{"compound": "AlCuCoTi", "space_group": "Pmmm", "method": "DFT (r2SCAN)", "unit cell volume (4 atoms) [Å³]": 51.18}